DFT results

Compound & Symmetry & Case & experiment & Method & Remark & Calculated bandgap [eV] \\
\hline
B2 TiRu & Pm-3m & +6.75% shear strain between [110] and [001] & unstrained TiRu (B2, Pm-3m): band gap = 0 eV (a metal, no gap) & PBEsol+DMFT & - & 0.00 \\
Sr$_2$CrWO$_6$ & P2$_1$/c & - & - & HSE06 & - & 0.42 \\
hafnium dioxide & Pca2$_1$ & -1.5% uniaxial strain along [001] & unstrained HfO2 (phase not stated): band gap = 5.8 eV & r2SCAN0 & - & 7.23 \\
K2Li2CeSe4 & C2/m & - & - & r2SCAN+rVV10 & - & 1.09 \\
magnesium aluminum oxide & P4$_1$22 & - & - & DD-RSH-CAM & - & 9.18 \\
Zn$_5$S$_3$Se$_2$ & Imm2 & (100) facet, 7.7 Å film & - & HSE06 & - & 3.37 \\
Ag$_2$SnTeSe$_2$ & Cmc2$_1$ & - & - & HSE06 & - & 0.75 \\
BaCuBiSe$_3$ & P2$_1$/m & - & - & HSEsol & - & 1.49 \\
MgGa$_4$S$_7$ & Pmn2$_1$ & - & - & HSE06 & - & 3.45 \\
Ti$_4$Pd & I4/mmm & - & - & r2SCAN+SOC & - & 0.00 \\
cherepanovite (rhodium monoarsenide) & - & (100) facet, 5.6 Å film & bulk RhAs (B31, Pnma): band gap = 0 eV (a metal, no gap) & HSE06 & - & 0.00 \\
Sr$_2$InNbO$_6$ & P2$_1$/c & - & - & HSEsol & - & 5.42 \\
SrZn & R$\bar{3}$m & - & - & HSE06 & - & 0.00 \\
Na2HgS2 & Pbca & - & - & HSE06 & - & 3.29 \\
KNa$_3$MoO$_5$ & C2/m & - & - & HSE06 & - & 4.51 \\
BaTiOF4 & Pbcm & - & - & r2SCAN & - & 3.93 \\
BeCdZn$_2$Se$_4$ & R3m & - & - & r2SCAN & - & 1.61 \\
CaScAl$_4$ & F$\bar{4}$3m & - & - & r2SCAN & - & 0.00 \\
Zr$_4$N & - & slab cut parallel to the (110) plane, about 11 Å thick, with Sn for the outermost Zr & - & r2SCAN & - & 0.00 \\
Rh$_2$In$_2$Sn & P$\bar{3}$m1 & +3% biaxial strain in the (0001) plane & - & HSE06 & - & 0.00 \\
Ba4Cu & R-3m & - & - & optB86b-vdW & - & 0.00 \\
Pt$_8$Cu$_3$AgGa$_4$ & Immm & - & - & MS-B86bl & - & 0.00 \\
Cs$_4$Mg$_3$Br$_4$Cl$_6$ & Cmce & - & - & HSE06 & - & 5.62 \\
La$_2$Pd & Pnma & - & - & BLYP & - & 0.00 \\
Pd5PtAg4 & P4/mmm & - & - & r2SCAN & - & 0.00 \\
Mg$_2$Y$_2$Rh$_4$SnSi$_3$ & P$\bar{1}$ & P-1 order with 42% unlike pairs & - & HSE06 & - & 0.00 \\
Pb$_5$S$_4$Te & R$\bar{3}$m & -2% biaxial strain in the (11-20) plane & - & SOGGA & doubtful: the gap is so narrow that the bands may be crossed or inverted & 0.11 \\
Sc$_3$Te$_2$Se$_2$ & C2/m & - & - & HSE06 & - & 0.00 \\
Ac2RhCl & R-3m & - & - & r2SCAN+rVV10 & - & 0.00 \\
KSbSe$_2$ & P$\bar{1}$ & on the r2SCAN+rVV10 structure & - & QSGW with the vertex & - & 2.59 \\
Nb$_3$As$_2$ & P4/m & - & - & r2SCAN & - & 0.00 \\
TiPd & P4/nmm & on the lattice of TiAg & - & PBEsol+DMFT & - & 0.00 \\